First-principles data

NbTi (Pm-3m, cubic) / r2SCAN / density of states within about 0.2 eV of the Fermi energy: 1.952 states/eV per atom / average Fermi velocity: 3.917 10⁵ m/s / Drude ħω_p (rms average over x, y and z): 7.638 eV / (ρλ)_avg over directions: 3.997 10⁻¹⁶ Ω m²
PbTiPBr, ultrathin sheet, using the ZrPbPBr cell parameters / LDA / density of states within about 0.2 eV of the Fermi energy: 0.726 states/eV per atom / largest local spin magnetic moment μ_spin: 0.003 μ_B
Ag2H (P-3m1) / PBE / density of states within about 0.2 eV of the Fermi energy: 0.135 states/eV per atom
TaMo5Pt2 (P-4m2) / r2SCAN / density of states within about 0.2 eV of the Fermi energy: 1.012 states/eV per atom
ZrHfCO (P4/mmm, tetragonal), using the HfZrCN cell parameters / PBE+SOC / density of states within about 0.2 eV of the Fermi energy: 0.349 states/eV per atom / average Fermi velocity: 7.598 10⁵ m/s
Al2AsP (R-3m) / LDA / density of states within about 0.2 eV of the Fermi energy: 0.325 states/eV per atom / average Fermi velocity: 7.147 10⁵ m/s
A15 SnNb3, ε_biax = +1.5% in the (001) plane / r2SCAN / density of states within about 0.2 eV of the Fermi energy: 1.169 states/eV per atom / average in-plane stress (σxx + σyy)/2 (tensile > 0): 3.151 GPa
Sb, film, in (10-11) orientation,, thickness ~11 Å, In replacing the outermost Sb atoms / LDA (remark: doubtful: a label or description may not fit the structure that was computed) / density of states within about 0.2 eV of the Fermi energy: 0.303 states/eV per atom
AlCuTi (I4mm, tetragonal) / PBEsol / density of states within about 0.2 eV of the Fermi energy: 0.749 states/eV per atom / average Fermi velocity: 2.956 10⁵ m/s / GH: 68.04 GPa / Young's modulus (Voigt–Reuss–Hill average): 174.3 GPa / VRH Poisson's ratio: 0.281 / polycrystalline longitudinal elastic wave velocity vl: 6.411 km s⁻¹
AlMg (Fd-3m, cubic), using the LiAl cell parameters / PBE / density of states within about 0.2 eV of the Fermi energy: 0.407 states/eV per atom
HfAlC2 (P-6m2, hexagonal) / PBE / density of states within about 0.2 eV of the Fermi energy: 0.649 states/eV per atom / average Fermi velocity: 3.891 10⁵ m/s
TaVO4 (Cmmm, orthorhombic) / AM05 / density of states within about 0.2 eV of the Fermi energy: 0.580 states/eV per atom / spin polarization around the Fermi energy: 89.37 % / largest local spin magnetic moment μ_spin: 1.540 μ_B